Computed values

formula, space group, functional, remark, result
lead cadmium tin telluride (Pb₂CdSnTe₄), No. 160, PBEsol, -, "unit-cell volume (hexagonal axes, 24 atoms) 746.7 Å³; volume per atom 31.11 Å³"
intermetallic Lu₃Al₇, No. 65, PBEsol, -, unit-cell volume (20 atoms) 380.9 Å³
intermetallic Ni₃SnIn₂, No. 187, MACE-MPA-0 (machine-learned potential), -, unit-cell volume 105.2 Å³; number of atoms in the cell 6
C₁₆H₁₀N₄O₅, No. 15, r2SCAN+rVV10, -, unit-cell volume (Z = 4) 1277 Å³
lutetium tantalum arsenide (LuTaAs₂), No. 194, HISS, -, unit-cell volume (Z = 2) 156.8 Å³
SbP₃S₂Se₄, No. 8, HSE06+D3(BJ), -, unit-cell volume (Z = 2) 425.5 Å³; volume per atom 21.27 Å³
Zr₂GeSiO₈, No. 82, MACE-MPA-0+D3(BJ) (machine-learned potential), -, unit-cell volume (24 atoms) 249.7 Å³
rubidium sodium iron sulfide (Rb₂NaFe₂S₄), No. 12, r2SCAN, -, unit-cell volume (36 atoms) 943.9 Å³
Mg2SiGeO6, C2/m, MACE-MPA-0 (machine-learned potential), -, unit-cell volume 178.5 Å³; number of atoms in the cell 20
intermetallic La₃NiPt₂Sn₃, No. 189, r2SCAN, -, unit-cell volume 210.5 Å³; number of atoms in the cell 9
bismuth indium telluride (BiIn₂Te₄), No. 166, optB86b-vdW, -, "unit-cell volume (hexagonal axes, Z = 3) 675.8 Å³"
intermetallic YPtZn, No. 107, PBEsol, -, unit-cell volume (6 atoms) 111.6 Å³
aluminum gallium phosphide (AlGa₃P₄), No. 160, PBE+D3(BJ), -, "unit-cell volume (hexagonal axes, 24 atoms) 488.2 Å³"
europium gallium selenide (EuGa₂Se₄), No. 70, r2SCAN, -, unit-cell volume 5940 Å³; number of atoms in the cell 224
vanadium chromium iridium boride (VCrIr₂B₂), No. 189, PBE, -, unit-cell volume (18 atoms) 195.5 Å³; volume per atom 10.86 Å³
magnesium tin nitride, No. 156, PET-MAD-S 1.6 (machine-learned potential), -, unit-cell volume 56.36 Å³; number of formula units Z 1; volume per atom 14.09 Å³
gray tin (elemental tin), -, PBE, -, unit-cell volume (8 atoms) 292.5 Å³; volume per atom 36.56 Å³
vanadium manganese nickel phosphide (VMn₂NiP₂), No. 26, r2SCAN, -, unit-cell volume 146.6 Å³; number of atoms in the cell 12; volume per atom 12.22 Å³
magnesium iron nickel antimonide (MgFe₂Ni₃Sb₃), No. 44, r2SCAN, -, unit-cell volume (Z = 2) 308.5 Å³
intermetallic NbW, No. 67, MACE-MPA-0 (machine-learned potential), -, unit-cell volume 136.7 Å³; number of atoms in the cell 8
intermetallic HfPdAuGa, No. 216, vdW-DF2, -, unit-cell volume 303.7 Å³; number of formula units Z 4
niobium monoarsenide, No. 109, r2SCAN, -, unit-cell volume (Z = 4) 140.8 Å³; volume per atom 17.60 Å³
rubidium lead cadmium sulfide (Rb₂PbCd₂S₄), No. 12, PBEsol, -, unit-cell volume 496.3 Å³; number of formula units Z 2
tetragonal germanium monophosphide, -, HISS, -, unit-cell volume 69.51 Å³; number of atoms in the cell 4
lithium cadmium telluride (Li₂CdTe₂), No. 11, MACE-MPA-0 (machine-learned potential), doubtful: it relaxed to a cell whose proportions differ from the given one's by over 8%, unit-cell volume 281.9 Å³; number of formula units Z 2; volume per atom 28.19 Å³
AcCuTeO₆, No. 149, r2SCAN+rVV10, -, unit-cell volume 124.0 Å³; number of atoms in the cell 9
MoSb₁₂As₁₁Te₃₅I, No. 6, r2SCAN+rVV10, -, unit-cell volume 1889 Å³; number of atoms in the cell 60; volume per atom 31.49 Å³
strontium aluminum zirconium oxide (SrAl₂ZrO₆), No. 123, LDA, -, unit-cell volume (Z = 1) 97.21 Å³
titanium tantalum aluminum carbide (Ti₃TaAl₂C₂), No. 156, PBEsol, -, unit-cell volume 109.7 Å³; number of atoms in the cell 8
intermetallic NbMo₅Pt₂, No. 115, PBEsol, -, unit-cell volume (8 atoms) 123.9 Å³; volume per atom 15.49 Å³
antifluorite dimagnesium plumbide, -, AM05, -, unit-cell volume 325.0 Å³; number of formula units Z 4
tantalum vanadium carbide (TaVC₂), No. 166, PET-OMat-S (machine-learned potential), -, unit-cell volume (hexagonal axes) 122.2 Å³; number of formula units Z 3